Compound; Symmetry; Case; Theory; Remark; Result
CdNiPt2O6; Cmmm; -; r²SCAN+U; -; "energy above hull 35 meV/atom; density 9.76 g/cm³; formation energy with spin-orbit coupling -0.974 eV/atom"
AgCu4Sr; Cmmm; (110) surface plane; r²SCAN; -; surface energy 1.1 J/m²
Pb3Mg2S3Se2; Imm2; +2% biaxial strain in the (001) plane; WC; -; calculated band gap 0.9 eV
NiZr2As2; P63/mmc; -; r²SCAN; -; "interband ε2 (0.5 eV) 57; interband ε2 (0.75 eV) 45; interband ε2 (1 eV) 35; interband ε2 (1.25 eV) 29; interband ε2 (1.5 eV) 25; interband ε2 (2 eV) 22"
europium monosilicide (EuSi); Cmcm; -; r²SCAN+U; -; mean spins with what they induce (Eu) 7.17 μB
Ta3Nb2Al; Cmmm; -; r²SCAN; -; "interband ε2 (0.5 eV) 97; interband ε2 (0.75 eV) 61; interband ε2 (1 eV) 45; interband ε2 (1.25 eV) 32; interband ε2 (1.5 eV) 28; interband ε2 (2 eV) 31"
SnRhSr; C2/m; -; r²SCAN; -; states at Fermi level with spin-orbit coupling 0.41 per eV per atom
TaInSrO5; C2/c; -; r²SCAN; without LO-TO splitting; highest zone-center phonon 879 cm⁻¹